Calculated properties

NaNbO<sub>3</sub> (sodium niobium oxide) (space group R3c), electrons as charge carriers | HSE06 + spin-orbit coupling | Seebeck coefficient at 900 K and a carrier concentration of 1e+18 cm⁻³: -797 μV K⁻¹ | Seebeck coefficient at 900 K and a carrier concentration of 1e+19 cm⁻³: -599 μV K⁻¹ | Seebeck coefficient at 900 K and a carrier concentration of 1e+20 cm⁻³: -402 μV K⁻¹ | Seebeck coefficient at 900 K and a carrier concentration of 1e+21 cm⁻³: -213 μV K⁻¹
V<sub>2</sub>PtC (vanadium platinum carbide) (space group R-3m) | r²SCAN | spectral reflectance R(λ) at 450 nm: 53 % | spectral reflectance R(λ) at 550 nm: 58 % | spectral reflectance R(λ) at 633 nm: 65 % | spectral reflectance R(λ) at 650 nm: 64 %
intermetallic SrZn<sub>2</sub>Ga (space group Amm2) | r²SCAN | ε″ (interband, 0.5 eV): 56 | ε″ (interband, 0.75 eV): 42 | ε″ (interband, 1 eV): 30 | ε″ (interband, 1.25 eV): 23 | ε″ (interband, 1.5 eV): 20 | ε″ (interband, 2 eV): 19
Ti<sub>5</sub>Al<sub>2</sub>C<sub>3</sub> (0001) [R-3m]/SnTe (111) [Fm-3m] | r²SCAN+rVV10 (remark: this method failed a lab check: work of separation) | work of separation (WoS): 2.75 J/m2